DFT results

| formula | space group | functional | remark | result |
|---|---|---|---|---|
| zinc sulphide | P3m1 | r2SCAN | signs depend on the cell's orientation | linear EO (Pockels) coefficient r33 -2.06 pm/V; linear EO (Pockels) coefficient r22 1.11 pm/V; linear EO (Pockels) coefficient r13 1.00 pm/V; linear EO (Pockels) coefficient r51 1.00 pm/V |
| a-In0.17Ge0.15Se0.68 | - | r2SCAN+rVV10 | a learned potential made the glass; this method failed its lab check; its conductivities tend to be low | thermal conductivity at 100 K from Allen-Feldman theory 0.140 W m⁻¹ K⁻¹; thermal conductivity at 150 K from Allen-Feldman theory 0.148 W m⁻¹ K⁻¹; thermal conductivity at 200 K from Allen-Feldman theory 0.152 W m⁻¹ K⁻¹; thermal conductivity at 250 K from Allen-Feldman theory 0.154 W m⁻¹ K⁻¹; thermal conductivity at 400 K from Allen-Feldman theory 0.156 W m⁻¹ K⁻¹; thermal conductivity at 500 K from Allen-Feldman theory 0.157 W m⁻¹ K⁻¹ |
| InNbO4 | P2/c | rVV10 | - | rigidity modulus μ of the isotropic aggregate 61.3 GPa; isotropic Young's modulus 163 GPa; isotropic Poisson ratio ν 0.331; stiffness matrix element C11 234 GPa; stiffness matrix element C12 135 GPa; stiffness matrix element C13 135 GPa |
| CrF6FeIn | C2 | r2SCAN+U shifted to the HSE06 gap | - | threshold energy for direct absorption of 1 per micrometer 3.94 eV; calculated onset–gap separation (E_onset − E_gap) 0.75 eV; threshold energy for direct absorption of 10 per micrometer 4.10 eV; direct absorption coefficient at 589 nm 0.00 per μm; theoretical maximum power conversion efficiency of a 0.5 μm thick solar cell from direct absorption 0.0 % |
| AlCd3O6Sc | R3m | r2SCAN | - | lowest ω_opt(Γ) (< 0 if imaginary) 24.34 cm^-1 |
| CdK2MgSb2 | P-4m2 | r2SCAN+rVV10 | - | cell volume per atom 31.3 Å³/atom |
| CePaRb2Te4 | P2/m | r2SCAN+rVV10 | - | D(EF) 0.29 per eV per atom |
| Tl2ZnI4 | P21 | r2SCAN+rVV10 | - | heat of formation -0.71 eV atom⁻¹ |
| C4H14Al2N2O10P2 | P2_1/c | r2SCAN+rVV10 | - | phonon free energy Fph(50 K) 200 meV atom⁻¹; phonon free energy Fph(100 K) 199 meV atom⁻¹; phonon free energy Fph(200 K) 195 meV atom⁻¹; phonon free energy Fph(298 K) 187 meV atom⁻¹; phonon free energy Fph(600 K) 143 meV atom⁻¹; phonon free energy Fph(1000 K) 47 meV atom⁻¹ |
| CrFe4Pt | F-43m | r2SCAN | - | rigidity modulus 96.6 GPa; Young's modulus 242 GPa; lateral contraction ratio ν 0.25; crystallographic density Dx 10.1 g/cm3; bulk modulus −V(∂P/∂V) 163 GPa; universal anisotropy factor AU 0.37 |
| La2STe | P6_3/mmc | HSE06 | - | calculated Eg 0.00 eV |
| HfN(100) (Fm-3m) deposited on BN(100) (F-43m) | - | r2SCAN+rVV10 | this method failed a lab check: work of separation | ideal work of separation (W_sep) 3.12 J/m2 |